Computed values

| formula | symmetry | theory | result |
|---|---|---|---|
| LaPd₂PtP | P4/nmm | DFT-r2SCAN | shortest Pt–P bond length 2.32 Å; shortest Pd–P bond length 2.40 Å; shortest La–Pt bond length 3.01 Å |
| Ti₂Ru₃Ga | P4/mmm | DFT-r2SCAN | shortest Ti–Ru bond length 2.62 Å; shortest Ru–Ga bond length 2.63 Å |
| MnNi₆Pt₅ | Cmmm | DFT-r2SCAN | shortest Ni–Pt bond length 2.59 Å; shortest Mn–Ni bond length 2.61 Å |
| Zr₃BS₂ | C2/m | DFT-r2SCAN | shortest Zr–B bond length 2.39 Å; shortest Zr–S bond length 2.58 Å |
| MgMnPt₄Al₂ | R3̄m | DFT-r2SCAN | shortest Mn–Pt bond length 2.66 Å; shortest Pt–Al bond length 2.66 Å; shortest Mg–Pt bond length 2.68 Å |
| GdMoO₅ | P2₁/c | DFT-r2SCAN | nearest-neighbour spacing d(O–O) 1.50 Å; shortest Mo–O bond length 1.73 Å; shortest Gd–O bond length 2.28 Å |
| HgV4Te8 | F-43m | r²SCAN+rVV10 | shortest V–Te bond length 2.68 Å; shortest Hg–Te bond length 2.73 Å |
| Y₂MgNi₂ | Immm | DFT-r2SCAN | nearest-neighbour spacing d(Ni–Ni) 2.37 Å; shortest Mg–Ni bond length 2.72 Å; shortest Y–Ni bond length 2.88 Å |